First-principles data

ZrMnS3 in P2_1/m by r2SCAN -> hole mass (at 4° from [10−1]) 1.9 m_e, hole mass (at 5° from [101]) 2.0 m_e, hole mass (along b) 2.1 m_e
Y4Cu2AgAl in R-3m by r2SCAN -> mean Bader charge (Y) 1.51 e, mean Bader charge (Cu) -1.40 e, mean Bader charge (Ag) -1.74 e, mean Bader charge (Al) -1.49 e
IrBiSr2O6 in R-3, (0001)-oriented surface, outermost layer half a layer of Bi, subsurface Sr, from the bulk band edges by r2SCAN -> surface ionization energy 3.3 eV
InTl3F6 in Fm-3m by r2SCAN -> energy above hull 54 meV/atom, cohesive energy 3.64 eV/atom, density 6.95 g/cm³, formation energy with spin-orbit coupling -2.184 eV/atom
PtCuMnMg in F-43m by HSE06 (remark: not the ground state) -> bulk modulus 107 GPa
Mo2La5O12 in P1 by r2SCAN+U -> magnetic moment 0.0 μB per atom
Nb3MoCo2 in Fmm2 by r2SCAN -> elastic constant (C11) 370 GPa, elastic constant (C12) 147 GPa, elastic constant (C13) 158 GPa, elastic constant (C22) 310 GPa, elastic constant (C23) 211 GPa, elastic constant (C33) 322 GPa
beta-AlLi5O4, for T = 300 K by r2SCAN -> lattice thermal conductivity 9.1 W/(m K), isotopically pure lattice thermal conductivity 9.2 W/(m K), lattice thermal conductivity in 100 nm grains 6.6 W/(m K), lattice thermal diffusivity 2.9 mm²/s, isochoric heat capacity 3.10 MJ/(m³ K), heat capacity weighted anharmonic linewidth percent of frequency 2.3
Ga13Fe11O32 in P-1 by r2SCAN+U shifted to the HSE06 gap -> calculated onset above band gap 0.07 eV, onset of direct absorption at 10 per μm 1.31 eV, direct absorption at 589 nm 0.40 per μm, efficiency of an ideal solar cell 0.5 μm thick by direct absorption 25.1 %
NbFe2Ge in Fm-3m by r2SCAN -> interband ε2 (0.5 eV) 29, interband ε2 (0.75 eV) 24, interband ε2 (1 eV) 23, interband ε2 (1.25 eV) 24, interband ε2 (1.5 eV) 24, interband ε2 (2 eV) 23
Mo3Si4 in I4/mmm, neutral molybdenum antisite on the silicon site (10-fold site), 35-atom supercell by PBEsol -> density of states within about 0.4 eV of the Fermi level 0.334 states/eV per atom
Ta2S3 in P2_1/m by HSE06 -> calculated band gap 0.0 eV
NiCoFe2 in P4/mmm by r2SCAN -> volume 11 Å³ per atom
BiGa in Fm-3m by r2SCAN+rVV10 -> volume 26 Å³ per atom
Magnéli phase Ti4O7, vanadium-on-titanium substitution (site 4 of 4), 1 out of 16 by HSE06 (remark: doubtful: the cell isn't fully relaxed) -> density of states within about 0.4 eV of the Fermi level 0.009 states/eV per atom, net spin moment of the cell 9 μB, largest spin moment on one atom 2.183 μB
SnGa3NaP4 in P3m1, temperature: 300 by Boltzmann equation in PET-MAD, on a structure that the potential relaxed and DFT didn't -> mean lattice thermal conductivity at 300 K by the Boltzmann equation in a learned potential 8.68 W/(m K), lattice thermal conductivity in its best direction at 300 K by the Boltzmann equation in a learned potential 12.08 W/(m K), lattice thermal conductivity in its worst direction at 300 K by the Boltzmann equation in a learned potential 1.86 W/(m K), ratio of the best direction's lattice thermal conductivity to the worst's at 300 K by the Boltzmann equation in a learned potential 6.48, mean lattice thermal conductivity with one isotope of each element at 300 K by the Boltzmann equation in a learned potential 9.17 W/(m K), mean width of the phonons, as a share of their frequency, at 300 K by the Boltzmann equation in a learned potential 1.07 %
Ta2GaN in P63/mmc by r2SCAN -> volume 14 Å³ per atom
W4V5Nb2 in P-1 by r2SCAN -> interband ε2 (3 eV) 20, interband ε2 (5 eV) 17
C4O2SCl4 in C2/c by HSE06 -> calculated least direct gap 3.11 eV, calculated band gap with spin-orbit coupling 3.04 eV
Fdd2 Au2O3(100) on P63/mmc GaSe(0001) by r2SCAN+rVV10 with HSE06 band edges -> valence offset (film less substrate) -0.89 eV, conduction offset (film less substrate) -0.18 eV
GaBiO2S in P4mm by r2SCAN -> elastic constant (C11) 185 GPa, elastic constant (C12) 122 GPa, elastic constant (C13) 61.7 GPa, elastic constant (C33) 145 GPa, elastic constant (C44) 30.0 GPa, elastic constant (C66) 106 GPa
MgCdBe4Te6 in P3m1 by PBEsol -> lowest optical phonon at the zone centre (negative if imaginary) 23.58 cm⁻¹
Cu5Si in P-62m by PBEsol -> lowest optical phonon at the zone centre (negative if imaginary) 125.0 cm⁻¹, resistivity from phonons at 300 K (in the basal plane) 7.902 μΩ cm, resistivity from phonons at 300 K (along c) 4.881 μΩ cm, electron-phonon coupling constant λ 0.306, electrons' mean free path at 300 K 13.41 nm
Se2S7 in P3_1 by r2SCAN+rVV10 -> density 2.56 g/cm³, cohesive energy 2.95 eV/atom